DFT results

Within r²SCAN+U, Mn2CrOsO6 in R3 is found to have a largest site-resolved magnetic moment of 4.10 μB, a saturation magnetic polarisation Js of 1.10 T and an E(lowest non-FM order) − E(FM) of 6.8 meV per magnetic atom.
FeCoSi in P-3m1 was studied in PBE, where its largest site-resolved magnetic moment equals 2.70 μB, its saturation magnetic polarisation Js equals 1.03 T, its absolute DOS spin polarization at EF equals 13 % and its E(lowest non-FM order) − E(FM) equals 31 meV per magnetic atom.
Within r2SCAN, Y2Co2GeC in Immm (remark: the magnetic order is undecided) is found to have a largest site-resolved magnetic moment of 0.53 μB, a saturation magnetic polarisation Js of 0.00 T, an absolute DOS spin polarization at EF of 0.0 % and an E(lowest non-FM order) − E(FM) of -3 meV per magnetic atom.
Within r2SCAN, Sr2Ir3Zn in P63/mmc (remark: the magnetic order is undecided) is found to have a largest site-resolved magnetic moment of 0.37 μB, a saturation magnetic polarisation Js of 0.11 T, an absolute DOS spin polarization at EF of 53 % and an E(lowest non-FM order) − E(FM) of 0.8 meV per magnetic atom.